{"compound": "Ag3Ga", "space_group": "P-6m2", "method": "PET-OMAD-S (machine-learned potential)", "standard entropy at 298.15 K [J/(mol K)]": 175.84}
{"compound": "B₂PBi", "space_group": "R3m", "method": "PET-OMAD-S (machine-learned potential)", "standard entropy at 298.15 K [J/(mol K)]": 77.20}
{"compound": "PbCd₂SSe₂", "space_group": "P3̄m1", "method": "PBEsol", "standard entropy at 298.15 K [J/(mol K)]": 269.04}
{"compound": "Ca₂AsI", "space_group": "R3̄m", "method": "PET-OMAD-S (machine-learned potential)", "standard entropy at 298.15 K [J/(mol K)]": 161.64}
{"compound": "CsBe₄As₃", "space_group": "P4/mmm", "method": "PET-OMAD-S (machine-learned potential)", "standard entropy at 298.15 K [J/(mol K)]": 222.88}
{"compound": "t-HfO₂", "method": "PET-OMAD-S (machine-learned potential)", "standard entropy at 298.15 K [J/(mol K)]": 62.49, "measured": "HfO2 (monoclinic, P21/c): standard entropy 59.4 J/(mol K) (298 K)"}
{"compound": "AuCoO₂", "space_group": "R3̄m", "method": "r2SCAN", "standard entropy at 298.15 K [J/(mol K)]": 75.16}
{"compound": "Ti2S", "space_group": "P-3m1", "method": "r2SCAN", "standard entropy at 298.15 K [J/(mol K)]": 70.92}
{"compound": "NiAs-type BaO", "method": "PBEsol", "standard entropy at 298.15 K [J/(mol K)]": 67.88, "measured": "BaO (cubic, Fm-3m): standard entropy 72.1 J/(mol K) (298 K)"}
{"compound": "MgCd₂Se₃", "space_group": "P3̄m1", "method": "r2SCAN", "standard entropy at 298.15 K [J/(mol K)]": 248.82}
{"compound": "Ca₂MgNSb", "space_group": "P4/mmm", "method": "PBEsol", "standard entropy at 298.15 K [J/(mol K)]": 143.30}
{"compound": "PtPd", "space_group": "P6̄m2", "method": "PBEsol", "standard entropy at 298.15 K [J/(mol K)]": 79.90}
{"compound": "ZrO₂", "space_group": "P4₂/nmc", "system": "under 20 GPa", "method": "PET-OMAD-S (machine-learned potential)", "standard entropy at 298.15 K [J/(mol K)]": 46.32, "measured": "ZrO2 (baddeleyite, P21/c) at ambient pressure: standard entropy 50.4 J/(mol K)"}
{"compound": "MgGeN2", "space_group": "P3m1", "method": "PET-OMAD-S (machine-learned potential)", "standard entropy at 298.15 K [J/(mol K)]": 63.76}
{"compound": "anti-NiAs-type NbN", "system": "under 2.5 GPa", "method": "r2SCAN", "standard entropy at 298.15 K [J/(mol K)]": 30.36, "measured": "NbN (phase not stated) at ambient pressure: standard entropy 8.25 cal/(mol K) (298 K)"}
{"compound": "MgPbSSe", "space_group": "R3m", "method": "r2SCAN", "standard entropy at 298.15 K [J/(mol K)]": 155.48}